compound; symmetry; functional; result
aluminum germanide Al₄Ge₃; P2/m; DFT-r2SCAN; unit cell volume (70 atoms) 1350 Å³
TiAuAl2; P4/mmm; DFT-r2SCAN; unit cell volume (Z = 1) 62.84 Å³
Mn-Ni-Pt compound MnNi₂Pt₉; P4/mmm; DFT-r2SCAN; "unit cell volume 174.1 Å³; number of atoms in the cell 12"
As2 C6 Mn21; Fm3̄m; DFT-PBE; unit cell volume (Z = 4) 1143 Å³
K2CaZrSe4; P2/m; DFT-PBEsol; "unit cell volume 217.6 Å³; number of formula units Z 1"
Ge1 S1 Se1 Sn1; Pmn2₁; r2SCAN+rVV10; "unit cell volume (8 atoms) 193.3 Å³; volume per atom 24.16 Å³"
Ti2S3; C2/m; r2SCAN+rVV10; "unit cell volume 344.8 Å³; number of atoms in the cell 20"
sodium aluminum telluride NaAlTe₂; I4̄2d; optPBE-vdW; "unit cell volume 552.7 Å³; number of atoms in the cell 16"
beryllium titanium nitride Be₃Ti₄N₆; R3m; DFT-r2SCAN; "unit cell volume (hexagonal axes) 331.5 Å³; number of atoms in the cell 39; volume per atom 8.500 Å³"
strontium cerium copper oxide SrCeCu₂O₄; C2/c; DFT-r2SCAN; unit cell volume (32 atoms) 547.5 Å³
Ba2Ir3Ge3; P63/mcm; r2SCAN+rVV10; unit cell volume (Z = 2) 413.9 Å³
zinc aluminum tantalum nitride Zn₂Al₂TaN₅; Cmc2₁; DFT-r2SCAN; "unit cell volume 466.8 Å³; number of atoms in the cell 40"
rubidium indium aluminum sulfide Rb₂InAlS₄; P2/m; optPBE-vdW; "unit cell volume 193.7 Å³; number of formula units Z 1; volume per atom 24.21 Å³"
calcium dioxide (CaO₂); Cmce; DFT-r2SCAN; unit cell volume (Z = 4) 150.6 Å³
Ni4 Pd4 Sc1 Sn8 Zr7; Imm2; DFT-r2SCAN; "unit cell volume 973.9 Å³; number of atoms in the cell 48; volume per atom 20.29 Å³"
rocksalt scandium monosulphide; Fm3̄m; DFT (LDA); "unit cell volume 133.3 Å³; number of atoms in the cell 8"